Computed values

Calculations on MgO12Zr6 (R-3, No. 148) with r2SCAN meta-GGA yield a volume of the unit cell (hexagonal axes, 57 atoms) of 669.2 Å³ and a volume per atom of 11.74 Å³.

Calculations on GeLiNaO6Te (R3, No. 146) with HSE06 hybrid DFT yield a unit cell volume (hexagonal axes) of 354.5 Å³, a number of formula units Z of 3 and a volume per atom of 11.82 Å³.

Calculations on Ba2O6RuTa (Fm-3m, No. 225) with DFT (PBEsol) yield a unit cell volume of 521.6 Å³ and a number of formula units Z of 4.

With r2SCAN meta-GGA, we obtain for AlCuSSe (I212121, No. 24) a unit cell volume (16 atoms) of 318.7 Å³ and a volume per atom of 19.92 Å³.

With optB86b-vdW, we obtain for gray selenium (Se) a volume of the conventional unit cell of 75.66 Å³ and a number of atoms in the cell of 3.

Calculations on Ba2CBi (I-42d) with r2SCAN+rVV10 yield a conventional cell volume (Z = 8) of 1093 Å³.

With PET-OMat-S (machine-learned potential), we obtain for Ge2NbTi2Zr (P4mm, No. 99) a unit cell volume of 104.2 Å³ and a number of formula units Z of 1.

Calculations on AsBi3Rh4Ti4 (P-43m, No. 215) with HSE06 hybrid DFT yield a unit cell volume (Z = 1) of 227.4 Å³.

With r2SCAN+rVV10, we obtain for I6K2Re (P21/c, No. 14) a cell volume of 689.2 Å³ and a number of atoms in the cell of 18.

Calculations on CN2Ra (R-3m, No. 166) with r2SCAN meta-GGA yield a conventional cell volume (hexagonal axes, 12 atoms) of 265.7 Å³.

With r2SCAN meta-GGA, we obtain for ZnSnN2 (R3m) a unit cell volume (hexagonal axes, 12 atoms) of 163.1 Å³.

Calculations on ordered In0.75Al0.25Sb0.75As0.25 (R3m, No. 160) with PET-MAD-S 1.6 (machine-learned potential) yield a cell volume V (hexagonal axes) of 761.9 Å³ and a number of atoms in the cell of 24.

Calculations on CdTi5 (P2/m, No. 10) with HSE06 hybrid DFT yield a unit cell volume (Z = 1) of 105.7 Å³.

Calculations on tetragonal O3SnSr with AM05 yield a volume of the conventional unit cell (20 atoms) of 270.5 Å³ and a volume per atom of 13.53 Å³.

Calculations on GeSiV (P3212, No. 153) with AM05 yield a unit cell volume (9 atoms) of 120.1 Å³.

Calculations on GdCu5 (P6/mmm) with SevenNet-l3i5 (machine-learned potential) yield a cell volume V (6 atoms) of 90.73 Å³.

With r2SCAN+D3(BJ)-ATM, we obtain for AsGaIn5NP4 (R3, No. 146) a cell volume (hexagonal axes, 36 atoms) of 826.6 Å³ and a volume per atom of 22.96 Å³.

With r2SCAN+rVV10, we obtain for BaLuScTe4 (Pnma) a volume of the conventional unit cell of 920.4 Å³ and a number of formula units Z of 4.

With r2SCAN meta-GGA, we obtain for MgZn2Sb3 (P21/c) a unit-cell volume (24 atoms) of 642.2 Å³.

With DFT (PBEsol), we obtain for Pd3Pt3Si2 (Pmmm, No. 47) a cell volume (Z = 1) of 113.0 Å³.

Calculations on Ba2CoNiTe4 (P4mm, No. 99) with SevenNet-l3i5 (machine-learned potential) yield a unit cell volume (Z = 1) of 235.9 Å³.

Calculations on Cu5Ru3Ta8 (P4mm, No. 99) with r2SCAN meta-GGA yield a cell volume V of 244.4 Å³ and a number of formula units Z of 1.

With rev-vdW-DF2, we obtain for PbSb2Te4 (R-3m) a cell volume V (hexagonal axes) of 697.5 Å³, a number of atoms in the cell of 21 and a volume per atom of 33.22 Å³.

With r2SCAN+rVV10, we obtain for C (Fd-3m) a unit cell volume of 45.12 Å³ and a number of atoms in the cell of 8.

Calculations on LuSbO4 (P2/c) with AM05 yield a unit-cell volume (12 atoms) of 150.0 Å³.

With DFT (PBEsol), we obtain for FeB-type SiTi a unit-cell volume (8 atoms) of 116.0 Å³.

Calculations on CuIr5 (P4/mmm, No. 123) with DFT-LDA yield a volume of the unit cell of 80.17 Å³ and a number of formula units Z of 1.

Calculations on S4SnZn2 (I-4, No. 82) with r2SCANh yield a unit cell volume of 313.0 Å³ and a number of atoms in the cell of 14.

With r2SCAN meta-GGA, we obtain for GaHg2LiS4 (I-42m, No. 121) a unit cell volume (Z = 2) of 366.9 Å³ and a volume per atom of 22.93 Å³.

With r2SCAN meta-GGA, we obtain for CuAu-ordered GaInSb2 a unit cell volume of 128.1 Å³ and a number of formula units Z of 1.

Calculations on BSe3Y4 (Cmmm, No. 65) with DFT-LDA yield a cell volume V (16 atoms) of 347.8 Å³.

With PET-MAD-S 1.6 (machine-learned potential), we obtain for NNb (P63mc, No. 186) a volume of the unit cell of 52.33 Å³, a number of formula units Z of 2 and a volume per atom of 13.08 Å³.